Simulation summary

[DFT-r2SCAN] orthorhombic Y-Co-Al compound Y₇Co₆Al₅ (Pmc2₁, no. 26): magnetic moment = 0.00 μB per formula unit
[DFT-r2SCAN] monoclinic iron palladium silicide (Fe₂Pd₈Si) (C2/m, no. 12): total spin moment = 8.22 μB/formula unit
[r²SCAN+rVV10] monoclinic thallium copper zirconium selenide (Tl₂Cu₂Zr₃Se₈) (C2/m, no. 12): net magnetic moment = 0.00 μB per formula unit
[DFT-r2SCAN] KNaLaTaO5 (P4/nmm): magnetic moment = 0.00 μB per formula unit
[DFT-r2SCAN] hexagonal tantalum carbide (TaC) (P6₃/mmc, no. 194): total spin moment = 0.00 μB per formula unit
[DFT-HSE06] orthorhombic Ti-Zn-Cd compound Ti₃Zn₂Cd (Cmmm, no. 65) (remark: another spin order may be lower): magnetic moment = 3.20 μB/formula unit
[DFT-r2SCAN] tetragonal radium lanthanum cobalt sulfide (RaLa₂CoS₅) (I4/mcm, no. 140): total magnetic moment = 0.00 μB per formula unit
[DFT-PBEsol] monoclinic Ba-Eu-Cu-Al compound BaEu₂Cu₆Al₃ (C2/m, no. 12) (remark: another spin order may be lower): magnetic moment = 14.08 μB per formula unit
[r²SCAN+U] monoclinic strontium iron fluoride (SrFeF₄) (C2/c, no. 15): net magnetic moment = 4.00 μB/formula unit
[DFT-r2SCAN] orthorhombic titanium gallium silicide (TiGa₃Si₂) (Pmm2, no. 25): net moment = 0.00 μB/formula unit
[r²SCAN+U+rVV10] tetragonal FeAs₂O₄ (P4₂/mbc, no. 135): net moment = 0.00 μB/formula unit
[DFT-PBE] cubic Fe-Zn compound Fe₂Zn (Fd3̄m, no. 227): total magnetic moment = 3.8 μB per formula unit
[r²SCAN+rVV10] tetragonal BaVO₂H (P4/mmm, no. 123) (remark: other calculations of this phase find no net moment): magnetic moment per formula unit = 2.0 μB
[DFT-PBEsol] trigonal magnesium copper oxide (MgCu₃O₄) (P3m1, no. 156) (remark: doubtful): magnetic moment = 0.24 μB per formula unit
[r²SCAN+rVV10] orthorhombic potassium phosphide (K₄P₃) (Cmcm, no. 63): total magnetic moment = 0.00 μB/formula unit
[DFT-HSE06] orthorhombic Sr-Ca-Pb compound SrCaPb (Pnma, no. 62): total magnetization per formula unit = 0.00 μ_B